r²SCAN run on C2 Hf4 In1 Mg1 [P-6m2] finished: unscreened Drude plasma frequency ħω_p = 4.03 eV, minimum unscreened ħω_p over polarizations = 1.65 eV, ħω of the lowest plasmon = 15.33 eV, solar absorptance of an opaque sample = 47 %, T_lum (film thickness 10 nm) = 32 %, energy width ΔE of the hyperbolic window = 0.00 eV
r²SCAN+rVV10 shifted to the HSE06 gap run on Ra2 Se3 Sr1 [P-3m1] finished: n_∞ = 2.17, clamped-ion dielectric permittivity ε(∞) = 4.73, refractive index n (λ = 589 nm) = 2.29, birefringence Δn at long wavelengths = 0.009, Δn at 589 nm = 0.015, V_d = 13
OFR2 run on Al1 Cu1 Rh2 [I4/mmm], on the lattice of Pt2CuAl finished: mean density of states in a window of roughly ±0.2 eV centred on E_F = 1.050 states/eV per atom, average Fermi velocity = 3.444 10⁵ m/s
r²SCAN run on Ti5AuGa4 [P4/mmm] finished: elastic constant C11 = 215 GPa, elastic constant C12 = 72.2 GPa, elastic constant C13 = 98.7 GPa, elastic constant C33 = 199 GPa, elastic constant C44 = 110 GPa, elastic constant C66 = 54.7 GPa
HSE06+SOC run on Ag1 Al1 Sn1 Te4 [I-4], hole carriers finished: (PF/τ)_max (300 K) = 6.6 ×10¹⁰ W/(m K² s), (PF/τ)_max (600 K) = 21 ×10¹⁰ W/(m K² s), (PF/τ)_max (900 K) = 34 ×10¹⁰ W/(m K² s)
r²SCAN run on C4 Ca2 La1 Ru1 [C2/m] finished: V_zz at the Ca nucleus = -2.40 ×10²¹ V/m², asymmetry parameter η of the Ca EFG tensor = 0.48, magnitude of the Ca quadrupole coupling constant = 2.36 MHz, highest-frequency Ca NQR line = 0.494 MHz, V_zz at the La nucleus = 25.4 ×10²¹ V/m², asymmetry parameter η of the La EFG tensor = 0.62
r²SCAN+rVV10 run on Sm1 Te3 [Cmcm] finished: ε′(633 nm) = -2.6, absorptive part ε_2 of the complex permittivity for 633 nm light = 2.7
HSE run on interfacial Mg_In in TiN(001)/InP(001), 1.43×10¹⁴ per cm² (remark: a nearly equal site gives another shift; the Fermi level reaches a band edge; a lone dopant may differ; an idealized interface; the same calculation in r2SCAN failed its lab check on Si and Ge) finished: electron SBH = 0.77 eV, Schottky barrier height for holes = 0.58 eV
r²SCAN run on Cu4 Ge4 La1 Y2 [Immm] finished: cell volume per atom = 18 Å³ per atom
r²SCAN+rVV10 run on Rb3BAs2 [Immm] finished: modulus of rigidity (G) = 7 GPa, E-modulus = 18 GPa
r²SCAN+rVV10 run on Nb1 Pt2 Se3 [P2_1/m] finished: reflectance dip wavelength = 740 nm, R_min at the reflectivity dip = 38 %
r²SCAN with HSE06 band edges run on Ag1 Al2 Cu1 O4 [P-6m2], H interstitial defect finished: charge-state transition level (-1/0) referenced to the VBM = 2.25 eV, charge-state transition level (-1/0) under the CBM = 0.09 eV
r²SCAN run on C4 Ti1 V5 [C2/m] finished: ħω_p = 2.71 eV, r.m.s. Fermi speed = 2.39 ×10⁵ m/s, figure of merit ρ_0λ = 17.8 ×10⁻¹⁶ Ω m², smallest principal plasma frequency = 2.26 eV, largest intraband plasma frequency = 2.99 eV, ρλ product along the best axis = 15.9 ×10⁻¹⁶ Ω m²
r²SCAN run on Ac1 Np1 O6 Y1 [P-31c] finished: cell volume per atom = 17 Å³ per atom
r²SCAN run on monoclinic HfO2 [P2_1/c], complex of In replacing Hf and Sc replacing Hf finished: minimum computed energy of the pair at 4.54 Å relative to the pair at its shortest separation (total charge -2) = -0.04 eV
PBEsol+SOC run on Hf5 Mn1 Zn4 [P4/mmm] finished: superconducting critical temperature T_c at μ* = 0.10 = 0.00 K, superconducting critical temperature T_c at μ* = 0.16 = 0.00 K
r²SCAN run on Hf2NbGe2 [P4/mbm] finished: imaginary part of the interband dielectric function at 0.5 eV = 43, imaginary part of the interband dielectric function at 0.75 eV = 30, imaginary part of the interband dielectric function at 1 eV = 30, imaginary part of the interband dielectric function at 1.25 eV = 27, imaginary part of the interband dielectric function at 1.5 eV = 23, imaginary part of the interband dielectric function at 2 eV = 16
GGA-PBEsol run on F1 H2 Na2 Rb1 [I4/mmm] finished: hole effective mass m_h* harmonically averaged over directions = 1.544 m₀, Hill shear modulus = 13.81 GPa, isotropic Young's modulus in the Voigt–Reuss–Hill (VRH) scheme = 34.89 GPa, C11 = 46.84 GPa, C12 = 20.63 GPa
GGA-PBEsol run on BaY2O3 [C2/m] finished: theoretical energy band gap = 0.0 eV
GGA-PBEsol run on A-site-ordered perovskite YCr4Cu3O12, neutral antisite Y on the Cu sublattice, 40-atom cell finished: mean density of states in a window of roughly ±0.4 eV centred on E_F = 0.383 states/eV per atom, spin polarization near the Fermi level = 83.31 %, total spin magnetic moment of the cell = 14 μB, largest local magnetic moment (spin contribution) = 1.805 μB
SevenNet-l3i5 (machine-learned potential) run on Cd2 O1 S1 Te4 Zn4 [C2] finished: cell volume per atom = 26 Å³ per atom
r²SCAN shifted to the HSE06 gap run on Ca1 K2 O4 Th1 [P2/m] finished: n_∞ = 1.79, clamped-ion dielectric permittivity ε(∞) = 3.20, refractive index n (λ = 589 nm) = 1.82, birefringence Δn at long wavelengths = 0.074, Δn at 589 nm = 0.079, V_d = 42
r²SCAN run on Ac2 K1 O6 Ta1 [C2/m] finished: energy above hull (E_hull) = 0.0 meV atom⁻¹, cohesive energy E_c = 6.62 eV/atom, mass per unit volume = 7.53 g/cm3, SOC-corrected formation energy = -3.325 eV/atom
r²SCAN run on La1 Si1 Te3 [R-3] finished: net magnetic moment μ = 0.0 μ_B/atom